First-principles data

2H-molybdenum sulfoselenide (space group P63mc, No. 186), H interstitial defect (H_i)
functional: DFT-HSE06
transition level ε(+1/0) measured from the VBM: 0.94 eV
donor ionization energy (+1/0): 0.42 eV

α-quartz SiO2 (space group P3221), interstitial F
functional: DFT-r2SCAN
remark: F_i can rearrange into a lower defect
acceptor ionization energy (0/-1): 1.30 eV

HgCd3Te4 (space group P-43m, No. 215), F dopant on a Te site (F_Te)
functional: r²SCAN+rVV10 with HSE06 band edges
transition level ε(+1/-1) measured from the VBM: 0.80 eV
transition level ε(+1/-1) measured down from the CBM: 0.32 eV

chalcopyrite copper aluminium disulphide, interstitial S (S_i)
functional: r²SCAN with HSE06 band edges
remark: further charges may be stable
acceptor ionization energy (0/-1): 1.96 eV
transition level ε(0/-1) measured down from the CBM: 1.19 eV
transition level ε(-1/-2) measured from the VBM: 2.41 eV
transition level ε(-1/-2) measured down from the CBM: 0.75 eV

lanthanum monosilicate (space group C2/c, No. 15), N dopant on an O site (N_O), 8f (0.12, 0.22, 0.31)
functional: DFT-HSE06
transition level ε(+1/0) measured from the VBM: 1.27 eV
donor ionization energy (+1/0): 5.01 eV
acceptor ionization energy (0/-1): 2.18 eV
transition level ε(0/-1) measured down from the CBM: 4.10 eV

ZnSnSb2 (space group I-42d), Sb vacancy
functional: r²SCAN+rVV10 with HSE06 band edges
acceptor ionization energy (0/-1): 0.02 eV
transition level ε(0/-1) measured down from the CBM: 0.56 eV

SrSnF6 (space group Fm-3m), Al on Sn's site
functional: DFT-HSE06
remark: further charges may be stable
acceptor ionization energy (0/-1): 2.30 eV
transition level ε(0/-1) measured down from the CBM: 5.79 eV

Mg4Se3S (space group Pmn21), Se vacancy, site 2a at 0 0.16 0.62
functional: DD-RSH-CAM
remark: further charges may be stable
transition level ε(+2/0) measured from the VBM: 2.93 eV
transition level ε(+2/0) measured down from the CBM: 1.88 eV
acceptor ionization energy (0/-1): 4.57 eV
transition level ε(0/-1) measured down from the CBM: 0.25 eV

YCuTeS (space group P21/c), S vacancy
functional: DD-RSH-CAM
remark: further charges may be stable
transition level ε(+2/0) measured from the VBM: 0.60 eV
transition level ε(+2/0) measured down from the CBM: 0.57 eV

olivine-type Mg2SiS4, Al dopant on a Si site (Al_Si)
functional: r²SCAN with HSE06 band edges
remark: further charges may be stable
acceptor ionization energy (0/-1): 0.69 eV
transition level ε(0/-1) measured down from the CBM: 3.34 eV

Mg3HgTe4 (space group P-43m, No. 215), Ni dopant on a Mg site (Ni_Mg)
functional: r²SCAN+rVV10 with HSE06 band edges
transition level ε(+1/0) measured from the VBM: 0.27 eV
donor ionization energy (+1/0): 1.71 eV
acceptor ionization energy (0/-1): 1.55 eV
transition level ε(0/-1) measured down from the CBM: 0.43 eV

Ba2SiSe4 (space group P21/m, No. 11), P dopant on a Si site (P_Si)
functional: DFT-HSE06
transition level ε(+1/-1) measured from the VBM: 1.86 eV
transition level ε(+1/-1) measured down from the CBM: 1.39 eV

AlTaO4 (space group C2/m), Ta vacancy
functional: DFT-HSE06
transition level ε(-1/-2) measured from the VBM: 2.82 eV
transition level ε(-1/-2) measured down from the CBM: 2.92 eV

Ga2SiSe (space group I-42d, No. 122), Se antisite on the Si site (Se_Si)
functional: r²SCAN with HSE06 band edges
remark: further charges may be stable
transition level ε(+2/0) measured from the VBM: 1.46 eV
transition level ε(+2/0) measured down from the CBM: 0.30 eV

CaF2 (space group Fm-3m), La on Ca's site
functional: DFT-HSE06
transition level ε(+1/0) measured from the VBM: 8.61 eV
donor ionization energy (+1/0): 0.84 eV

InAlN2 (space group I-42d), N vacancy
functional: r²SCAN with HSE06 band edges
remark: further charges may be stable
transition level ε(+3/+2) measured from the VBM: 0.41 eV
transition level ε(+3/+2) measured down from the CBM: 2.13 eV
transition level ε(+2/+1) measured from the VBM: 0.59 eV
transition level ε(+2/+1) measured down from the CBM: 1.95 eV
transition level ε(+1/0) measured from the VBM: 2.51 eV
donor ionization energy (+1/0): 0.03 eV

Cu2CdSiTe2S2 (space group Fmm2, No. 42), Li dopant on a Cd site (Li_Cd)
functional: r²SCAN with HSE06 band edges
acceptor ionization energy (0/-1): 0.05 eV
transition level ε(0/-1) measured down from the CBM: 1.12 eV

Ag2SnTeSe2 (space group Cmc21), Sn on Ag's site
functional: DFT-HSE06
remark: further charges may be stable
transition level ε(+1/0) measured from the VBM: 0.75 eV
donor ionization energy (+1/0): 0.00 eV

Sr4Bi2O9 (space group P21/c, No. 14), Sn dopant on a Bi site (Sn_Bi), 2b site (0.5, 0, 0)
functional: r²SCAN with HSE06 band edges
remark: further charges may be stable
transition level ε(+1/-1) measured from the VBM: 0.84 eV
transition level ε(+1/-1) measured down from the CBM: 1.52 eV

Sr2P2S6 (space group P21/c), Cl on S's site, site 4e at 0.36 0.5 0.26
functional: r²SCAN with HSE06 band edges
remark: further charges may be stable
transition level ε(+1/0) measured from the VBM: 2.09 eV
donor ionization energy (+1/0): 2.18 eV
acceptor ionization energy (0/-1): 2.14 eV
transition level ε(0/-1) measured down from the CBM: 2.13 eV

BaSi4O9 (space group P-6c2, No. 188), As dopant on a Si site (As_Si), Wyckoff position 6k (0.45, 0.03, 0.25)
functional: r²SCAN with HSE06 band edges
transition level ε(+1/-1) measured from the VBM: 3.37 eV
transition level ε(+1/-1) measured down from the CBM: 2.82 eV

Be2PN3 (space group Cmc21, No. 36), N vacancy (V_N), 8b site (0.16, 0.17, 0.38)
functional: DFT-HSE06
remark: further charges may be stable
transition level ε(-1/-3) measured from the VBM: 4.96 eV
transition level ε(-1/-3) measured down from the CBM: 1.37 eV

TiSn7O16 (space group Immm, No. 71), Sn vacancy (V_Sn), crystallographic site 4i, (x, y, z) = (0, 0, 0.25)
functional: r²SCAN with HSE06 band edges
transition level ε(-3/-4) measured from the VBM: 2.07 eV
transition level ε(-3/-4) measured down from the CBM: 1.32 eV

NaPbB5O9 (space group P21/c, No. 14), B vacancy (V_B), Wyckoff 4e, x = 0.41, y = 0.56, z = 0.13
functional: DFT-HSE06
transition level ε(-1/-3) measured from the VBM: 3.12 eV
transition level ε(-1/-3) measured down from the CBM: 2.83 eV